Simulation summary

With r²SCAN+rVV10, we obtain for rhombohedral KLaS2(0001) with a hexagonal Y5Si3(0001) overlayer a shortest nearest-neighbor distance across the interface of 2.74 Å and an interface dipole potential step ΔV of 2.42 eV.
With r2SCAN meta-GGA, we obtain for Mg2ZnGa (P2_1/m, No. 11) a DOS(E_F) of 0.27 per eV per atom.
Calculations on N at the S position (N_{S}) in Sr2ScGaS5 (Cmc2_1, No. 36) (site 4a at 0 0.05 0.64) with r²SCAN with HSE06 band edges yield a ZPL of the conduction-band-to-defect transition (initial charge state 0) of 2.02 eV, a structural relaxation energy after a defect of charge 0 captures an electron of 0.74 eV, an average phonon energy for electron capture in charge state 0 of 35 meV, a lower-bound Huang-Rhys factor for capture of an electron by the defect with charge 0 of 21.3, a classical ΔE_b for nonradiative electron capture at charge 0 of 0.55 eV and a peak emission energy E_em for electron capture at charge 0 (if radiative) of 1.28 eV.
With DFT (PBEsol), we obtain for FeNi9Zn2 (P4/mmm, No. 123) (at 7.5 GPa) a net magnetic moment μ of 0.50 μ_B/atom.
With HSE06 hybrid DFT, we obtain for jeppeite (K2Ti6O13) (C2/m, No. 12) a computed minimum vertical gap between the valence and conduction bands of 4.62 eV. In the lab, K2Ti6O13 (C2/m) shows a band gap of 3.5 eV (powder).
Calculations on Y2PdAg3 (Pmm2, No. 25) with r2SCAN meta-GGA yield an Y 4d projected DOS at the Fermi level (states/eV per Y atom) of 1.16, a Pd 4d projected DOS at the Fermi level (states/eV per Pd atom) of 0.15 and an Ag 4d projected DOS at the Fermi level (states/eV per Ag atom) of 0.047.
With r2SCAN meta-GGA, we obtain for Tl2GeF7 (P1, No. 1) a ΔH_f of -2.35 eV atom⁻¹.
With r2SCAN meta-GGA, we obtain for the (10-14) surface of Ba3Mn2IrO9 (R-3m) (ending in half a plane of O over Ba) a vacuum work function of 3.61 eV.
With r²SCAN + SOC, we obtain for NaCl-type YP (remark: The undoped crystal's own electrons and holes change the coefficient by 10 μV/K or more up to 10²⁰ per cm³ at 300 K, up to 10²⁰ at 600 K and up to 10²¹ at 900 K, and the second set's often at heavier doping and lower temperature too. Those values, of which some even have their sign reversed, hang on the overlap, and on giving electrons and holes the same relaxation time. r2SCAN can close a real gap. HSE06 gives these bands no gap) a Seebeck coefficient at zero doping and T = 300 K of -6 μV/K, a Seebeck coefficient at zero doping and T = 600 K of -12 μV/K and a Seebeck coefficient at zero doping and T = 900 K of -16 μV/K.
With r2SCAN meta-GGA, we obtain for Zr6In2N (Fm-3m, No. 225) an average Bader volume of Zr of 18.5 Å3, an average Bader volume of In of 29.5 Å3 and an average Bader volume of N of 12.5 Å3.
Calculations on CB electrons in Ir6Sn5B2 (P-62m, No. 189) with HSE06 + SOC yield a thermoelectric power at 900 K and a carrier density of 1e+18 cm⁻³ of 6 μV/K, a thermoelectric power at 900 K and a carrier density of 1e+19 cm⁻³ of 6 μV/K, a thermoelectric power at 900 K and a carrier density of 1e+20 cm⁻³ of 5 μV/K and a thermoelectric power at 900 K and a carrier density of 1e+21 cm⁻³ of 0 μV/K.
With r²SCAN+U, we obtain for Gd3MoO7 (Pnma, No. 62) a crystallographic density D_x of 7.59 g cm⁻³.
Calculations on MgZn12 (I4/mmm, No. 139) with r2SCAN meta-GGA yield a Zn 3d projected DOS at the Fermi level (states/eV per Zn atom) of 0.007.
Calculations on Zr54Ca46 glass with r2SCAN meta-GGA (remark: a learned potential made the glass; the alloy has partly unmixed; this method failed its lab check) yield a total thermal conductivity λ at T = 600 K of 9.26 W/mK.
With r2SCAN meta-GGA, we obtain for AgAu2 (Cmcm) a lightness (L*) of 92, an a* value of 0.00, a CIE 1976 b* coordinate of 37 and a chroma (C*_ab) of 37.
Calculations on PuO(CO3) (P63/mmc) with r²SCAN shifted to the HSE06 gap yield an ordinary-ray index of refraction at a wavelength of 589 nm of 1.76 and a n_c(589 nm) of 1.99.
With r2SCAN meta-GGA, we obtain for MgCoGa2(011) surface (Pnma, No. 62) (remark: on (011), nearest to Co and Mg) a DFT-r2SCAN reaction barrier for H2 dissociation starting from the free molecule and clean surface of 0.39 eV, a dissociation barrier of adsorbed H2 (r2SCAN) of 0.45 eV and a TS energy for H2 bond scission calculated with the r2SCAN meta-GGA of 0.39 eV.
Calculations on C24H31KN4O16 (P-1, No. 2) with r²SCAN+rVV10 yield a ΔE_hull of 407 meV/atom, an E_coh per atom of 4.57 eV atom⁻¹ and a crystallographic density D_x of 1.58 g cm⁻³.
With r²SCAN+U, we obtain for Ag2Cu2AsO6 (C2/m, No. 12) a bare plasma frequency ω_pl of 1.79 eV, a v_F,rms of 1.86 ×10⁵ m/s, a figure of merit ρ_0λ of 31.5 ×10⁻¹⁶ Ω m², a minimum plasma frequency of 0.55 eV, a maximum plasma energy ħω_p of 2.84 eV and a resistivity scaling figure of merit ρλ for the best axis of 13.4 ×10⁻¹⁶ Ω m².
With r²SCAN+rVV10, we obtain for TaS3 (C2/m, No. 12) a C44 of 34.4 GPa, a C55 of 14.0 GPa, a C66 of 9.3 GPa, a C15 of -2.8 GPa, a C25 of -2.7 GPa and a C35 of -4.1 GPa.
Calculations on P on S's site in CuNbS3 (Pnma) (site 4c at 0.28 0.25 0.4) with r²SCAN with HSE06 band edges yield a (0/-) acceptor level above the valence band of 0.04 eV and a (0/-) acceptor level below the conduction band of 0.97 eV.
With r²SCAN+rVV10, we obtain for CaCeAc2P4 (P2/m) a splitting of the top two valence bands of 0.00 eV.
With M05-2X, we obtain for Cd3Zn3Se5Te (P3m1, No. 156) a computed direct band gap of 3.777 eV.
Calculations on cubic perovskite BaZrO3(100) surface (top layer BaO, then ZrO2, from the bulk band edges) with r2SCAN meta-GGA yield a surface electron affinity (EA) of 0.25 eV.